Cu on Cd's site in CdZn2Se3 in Cc was studied in the study of a defect (r2SCAN+rVV10, along one configuration coordinate), where its full width at half maximum of the defect emission at room temperature equals 0.23 eV and its Huang–Rhys parameter S of the defect center equals 8.9. Ba on Y's site in tetragonal YOF in P4/nmm was studied in the study of a defect (r2SCAN, along one configuration coordinate), where its full width at half maximum of the defect emission at room temperature equals 0.78 eV and its Huang–Rhys parameter S of the defect center equals 30.6.